ordered In0.75Al0.25As0.75Sb0.25 [No. 25] by HSE06 (remark: without LO-TO splitting) -> highest-frequency Γ mode without LO–TO splitting 339 1/cm
W2IrRu [No. 123] by PET-OMAD-S (machine-learned potential) (remark: without LO-TO splitting) -> highest-frequency Γ mode without LO–TO splitting 196 1/cm
Nb5V [No. 65] by PBEsol (remark: without LO-TO splitting) -> highest-frequency Γ mode without LO–TO splitting 232 1/cm
ordered Zr0.5Ti1.5Ge [No. 107] by r2SCAN (remark: without LO-TO splitting) -> highest-frequency Γ mode without LO–TO splitting 322 1/cm
Mg2Pd2Ga [Immm] by PET-OMat-S (machine-learned potential) (remark: without LO-TO splitting) -> highest-frequency Γ mode without LO–TO splitting 273 1/cm
CuSn [No. 191] by SOGGA (remark: without LO-TO splitting) -> highest-frequency Γ mode without LO–TO splitting 209 1/cm
Be3HgTe4 [No. 215] by PBEsol (remark: without LO-TO splitting) -> highest-frequency Γ mode without LO–TO splitting 474 1/cm
AgSO3 [P21/c] by r2SCAN (remark: without LO-TO splitting) -> highest-frequency Γ mode without LO–TO splitting 1256 1/cm
FeAl2O4 [No. 141] by PBEsol+U (remark: without LO-TO splitting) -> highest-frequency Γ mode without LO–TO splitting 756 1/cm
Zr2TiPd2Si3 [No. 36] by MACE-MPA-0 (machine-learned potential) (remark: without LO-TO splitting) -> highest-frequency Γ mode without LO–TO splitting 424 1/cm
Rb2AlF6 [No. 164] by BEEF-vdW (remark: without LO-TO splitting) -> highest-frequency Γ mode without LO–TO splitting 516 1/cm
Cs2MgSi [No. 63] by PET-OMat-S (machine-learned potential) (remark: without LO-TO splitting) -> highest-frequency Γ mode without LO–TO splitting 359 1/cm